Calculated properties

Q: What does r2SCAN with spin–orbit coupling give for hole transport in Sb₂S₃ (antimony(III) sulfide) in P2₁/c?
A: The Seebeck coefficient α for a doping density of 1e+18/cm³ at 900 K is 741 μV/K, the Seebeck coefficient α for a doping density of 1e+19/cm³ at 900 K is 543 μV/K, the Seebeck coefficient α for a doping density of 1e+20/cm³ at 900 K is 346 μV/K and the Seebeck coefficient α for a doping density of 1e+21/cm³ at 900 K is 157 μV/K.

Q: What does HSE06 with spin–orbit coupling give for hole transport in Ag₂AlInO₄ in P3̄m1?
A: The Seebeck coefficient α for a doping density of 1e+18/cm³ at 900 K is 853 μV/K, the Seebeck coefficient α for a doping density of 1e+19/cm³ at 900 K is 654 μV/K, the Seebeck coefficient α for a doping density of 1e+20/cm³ at 900 K is 456 μV/K and the Seebeck coefficient α for a doping density of 1e+21/cm³ at 900 K is 256 μV/K.

Task: estimate the HSE06 with spin–orbit coupling result for negative charge carriers (e⁻) in Lu₂O₄Zn in C2/m.
Answer: Seebeck coefficient α for a doping density of 1e+18/cm³ at 900 K -546 μV/K, Seebeck coefficient α for a doping density of 1e+19/cm³ at 900 K -350 μV/K and Seebeck coefficient α for a doping density of 1e+20/cm³ at 900 K -166 μV/K

Task: estimate the HSE06 with spin–orbit coupling result for hole transport in Ba₂O₆SrU in P2₁/c.
Answer: Seebeck coefficient α for a doping density of 1e+18/cm³ at 900 K 838 μV/K, Seebeck coefficient α for a doping density of 1e+19/cm³ at 900 K 640 μV/K, Seebeck coefficient α for a doping density of 1e+20/cm³ at 900 K 442 μV/K and Seebeck coefficient α for a doping density of 1e+21/cm³ at 900 K 242 μV/K

Task: estimate the r2SCAN with spin–orbit coupling result for negative charge carriers (e⁻) in O₇SeTe₂ in Pmn2₁.
Answer: Seebeck coefficient α for a doping density of 1e+18/cm³ at 900 K -775 μV/K, Seebeck coefficient α for a doping density of 1e+19/cm³ at 900 K -577 μV/K, Seebeck coefficient α for a doping density of 1e+20/cm³ at 900 K -379 μV/K and Seebeck coefficient α for a doping density of 1e+21/cm³ at 900 K -182 μV/K

Q: What does HSE06 with spin–orbit coupling give for negative charge carriers (e⁻) in F₉GaSc₂ in P3̄m1 (remark: The electrons are so heavy that they may hop rather than move in bands, which the calculation assumes)?
A: The Seebeck coefficient α for a doping density of 1e+18/cm³ at 900 K is -912 μV/K, the Seebeck coefficient α for a doping density of 1e+19/cm³ at 900 K is -713 μV/K, the Seebeck coefficient α for a doping density of 1e+20/cm³ at 900 K is -515 μV/K and the Seebeck coefficient α for a doping density of 1e+21/cm³ at 900 K is -315 μV/K.

Q: What does r2SCAN with spin–orbit coupling give for hole transport in BaGe₃Mg₄ in P4/mmm (remark: The undoped crystal's own electrons and holes change the coefficient by 10 μV/K or more up to 10²⁰ per cm³ at 300 K, up to 10²¹ at 600 K and up to 10²¹ at 900 K, and the second set's often at heavier doping and lower temperature too. Those values hang on the overlap, and on giving electrons and holes the same relaxation time. r2SCAN can close a real gap. HSE06 gives these bands no gap)?
A: The Seebeck coefficient α for a doping density of 1e+18/cm³ at 900 K is 32 μV/K, the Seebeck coefficient α for a doping density of 1e+19/cm³ at 900 K is 34 μV/K, the Seebeck coefficient α for a doping density of 1e+20/cm³ at 900 K is 52 μV/K and the Seebeck coefficient α for a doping density of 1e+21/cm³ at 900 K is 96 μV/K.

Q: What does r2SCAN with spin–orbit coupling give for negative charge carriers (e⁻) in hambergite (BBe₂HO₄)?
A: The Seebeck coefficient α for a doping density of 1e+18/cm³ at 900 K is -562 μV/K, the Seebeck coefficient α for a doping density of 1e+19/cm³ at 900 K is -365 μV/K and the Seebeck coefficient α for a doping density of 1e+20/cm³ at 900 K is -182 μV/K.

Q: What does HSE06 with spin–orbit coupling give for hole transport in In₄SnS₈ (stannum indium sulfide) in R3m?
A: The Seebeck coefficient α for a doping density of 1e+18/cm³ at 900 K is 749 μV/K, the Seebeck coefficient α for a doping density of 1e+19/cm³ at 900 K is 640 μV/K, the Seebeck coefficient α for a doping density of 1e+20/cm³ at 900 K is 443 μV/K and the Seebeck coefficient α for a doping density of 1e+21/cm³ at 900 K is 247 μV/K.

Q: What does HSE06 with spin–orbit coupling give for hole transport in Ag₃LiO₂ in Ibam?
A: The Seebeck coefficient α for a doping density of 1e+18/cm³ at 900 K is 714 μV/K, the Seebeck coefficient α for a doping density of 1e+19/cm³ at 900 K is 516 μV/K, the Seebeck coefficient α for a doping density of 1e+20/cm³ at 900 K is 324 μV/K and the Seebeck coefficient α for a doping density of 1e+21/cm³ at 900 K is 162 μV/K.

Task: estimate the HSE06 with spin–orbit coupling result for holes in Rb2TiBr6 in Fm-3m.
Answer: Seebeck coefficient α for a doping density of 1e+18/cm³ at 900 K 791 μV/K, Seebeck coefficient α for a doping density of 1e+19/cm³ at 900 K 592 μV/K, Seebeck coefficient α for a doping density of 1e+20/cm³ at 900 K 395 μV/K and Seebeck coefficient α for a doping density of 1e+21/cm³ at 900 K 205 μV/K

Task: estimate the r2SCAN with spin–orbit coupling result for hole transport in SrAl₂O₄ (strontium monoaluminate) in Ama2.
Answer: Seebeck coefficient α for a doping density of 1e+18/cm³ at 900 K 826 μV/K, Seebeck coefficient α for a doping density of 1e+19/cm³ at 900 K 628 μV/K, Seebeck coefficient α for a doping density of 1e+20/cm³ at 900 K 430 μV/K and Seebeck coefficient α for a doping density of 1e+21/cm³ at 900 K 233 μV/K

Task: estimate the r2SCAN with spin–orbit coupling result for negative charge carriers (e⁻) in O₂RbSc in R3̄m.
Answer: Seebeck coefficient α for a doping density of 1e+18/cm³ at 900 K -686 μV/K, Seebeck coefficient α for a doping density of 1e+19/cm³ at 900 K -488 μV/K, Seebeck coefficient α for a doping density of 1e+20/cm³ at 900 K -292 μV/K and Seebeck coefficient α for a doping density of 1e+21/cm³ at 900 K -120 μV/K

Task: estimate the HSE06 with spin–orbit coupling result for electrons in LaTiSbO6 in P312.
Answer: Seebeck coefficient α for a doping density of 1e+18/cm³ at 900 K -663 μV/K, Seebeck coefficient α for a doping density of 1e+19/cm³ at 900 K -465 μV/K, Seebeck coefficient α for a doping density of 1e+20/cm³ at 900 K -272 μV/K and Seebeck coefficient α for a doping density of 1e+21/cm³ at 900 K -104 μV/K

Q: What does HSE06 with spin–orbit coupling give for negative charge carriers (e⁻) in clinopyroxene CaGe₂MgO₆?
A: The Seebeck coefficient α for a doping density of 1e+18/cm³ at 900 K is -519 μV/K, the Seebeck coefficient α for a doping density of 1e+19/cm³ at 900 K is -323 μV/K and the Seebeck coefficient α for a doping density of 1e+20/cm³ at 900 K is -144 μV/K.

Task: estimate the r2SCAN with spin–orbit coupling result for holes in Sr2Zn2O2TeS in P3m1 (remark: The undoped crystal's own electrons and holes change the coefficient by 10 μV/K or more up to 10¹⁸ per cm³ at 900 K, and the second set's often at heavier doping and lower temperature too. Those values hang on the gap, and on giving electrons and holes the same relaxation time. r2SCAN usually makes a gap too narrow. HSE06 gives these bands a gap of 1.30 eV).
Answer: Seebeck coefficient α for a doping density of 1e+18/cm³ at 900 K 476 μV/K, Seebeck coefficient α for a doping density of 1e+19/cm³ at 900 K 327 μV/K and Seebeck coefficient α for a doping density of 1e+20/cm³ at 900 K 138 μV/K

Task: estimate the HSE06 with spin–orbit coupling result for negative charge carriers (e⁻) in AgAl₅Se₈ in P4̄2m.
Answer: Seebeck coefficient α for a doping density of 1e+18/cm³ at 900 K -580 μV/K, Seebeck coefficient α for a doping density of 1e+19/cm³ at 900 K -387 μV/K, Seebeck coefficient α for a doping density of 1e+20/cm³ at 900 K -222 μV/K and Seebeck coefficient α for a doping density of 1e+21/cm³ at 900 K -106 μV/K

Task: estimate the r2SCAN with spin–orbit coupling result for holes in Ag2SnSeS2 in Cmc21 (remark: The undoped crystal's own electrons and holes change the coefficient by 10 μV/K or more up to 10¹⁹ per cm³ at 600 K and up to 10²⁰ at 900 K, and the second set's often at heavier doping and lower temperature too. Those values, of which some even have their sign reversed, hang on the gap, and on giving electrons and holes the same relaxation time. r2SCAN usually makes a gap too narrow. HSE06 gives these bands a gap of 1.04 eV).
Answer: Seebeck coefficient α for a doping density of 1e+18/cm³ at 900 K -171 μV/K, Seebeck coefficient α for a doping density of 1e+19/cm³ at 900 K 106 μV/K, Seebeck coefficient α for a doping density of 1e+20/cm³ at 900 K 355 μV/K and Seebeck coefficient α for a doping density of 1e+21/cm³ at 900 K 173 μV/K

Task: estimate the r2SCAN with spin–orbit coupling result for hole transport in monazite-type calcium sulphate (remark: The holes are so heavy that they may hop rather than move in bands, which the calculation assumes).
Answer: Seebeck coefficient α for a doping density of 1e+18/cm³ at 900 K 839 μV/K, Seebeck coefficient α for a doping density of 1e+19/cm³ at 900 K 640 μV/K, Seebeck coefficient α for a doping density of 1e+20/cm³ at 900 K 442 μV/K and Seebeck coefficient α for a doping density of 1e+21/cm³ at 900 K 243 μV/K

Q: What does HSE06 with spin–orbit coupling give for holes in InSbS4 in P2/m?
A: The Seebeck coefficient α for a doping density of 1e+18/cm³ at 900 K is 642 μV/K, the Seebeck coefficient α for a doping density of 1e+19/cm³ at 900 K is 515 μV/K, the Seebeck coefficient α for a doping density of 1e+20/cm³ at 900 K is 322 μV/K and the Seebeck coefficient α for a doping density of 1e+21/cm³ at 900 K is 164 μV/K.

Q: What does r2SCAN with spin–orbit coupling give for holes in Ca3Si9B36C in R3m?
A: The Seebeck coefficient α for a doping density of 1e+18/cm³ at 900 K is 694 μV/K, the Seebeck coefficient α for a doping density of 1e+19/cm³ at 900 K is 496 μV/K, the Seebeck coefficient α for a doping density of 1e+20/cm³ at 900 K is 299 μV/K and the Seebeck coefficient α for a doping density of 1e+21/cm³ at 900 K is 114 μV/K.

Q: What does hybrid DFT (HSE06) give for electrons in NaPrTiO4 in P4/nmm?
A: The Seebeck coefficient α for a doping density of 1e+18/cm³ at 900 K is -656 μV/K, the Seebeck coefficient α for a doping density of 1e+19/cm³ at 900 K is -458 μV/K, the Seebeck coefficient α for a doping density of 1e+20/cm³ at 900 K is -260 μV/K and the Seebeck coefficient α for a doping density of 1e+21/cm³ at 900 K is -77 μV/K.

Q: What does r2SCAN with spin–orbit coupling give for negative charge carriers (e⁻) in orthorhombic magnesium metasilicate perovskite?
A: The Seebeck coefficient α for a doping density of 1e+18/cm³ at 900 K is -534 μV/K, the Seebeck coefficient α for a doping density of 1e+19/cm³ at 900 K is -338 μV/K and the Seebeck coefficient α for a doping density of 1e+20/cm³ at 900 K is -156 μV/K.